ordered Zr0.625Ti0.375N [R-3m, rhombohedral] by r²SCAN => mass per unit volume 6.63 g/cm^3, energy relative to competing phases 63 meV atom⁻¹, cohesive energy 6.94 eV atom⁻¹, total density of states (TDOS) at E_F 0.39 per eV per atom
SrLa3In4 [P4/mmm] by r²SCAN => La–In nearest-neighbor distance 3.44 Å, Sr–In nearest-neighbor distance 3.45 Å
C4H8N2O6U [C2/c, monoclinic] by r2SCAN+rVV10 => principal EFG component V_zz at the N site 8.64 ×10²¹ V/m², η_Q(N) 0.81, N quadrupolar coupling magnitude 4.27 MHz, highest-frequency N NQR line 4.07 MHz, principal EFG component V_zz at the U site 83.9 ×10²¹ V/m², η_Q(U) 0.21
Os2WZn [Fm-3m, cubic] by HSE => volume per atom 14.3 Å3/atom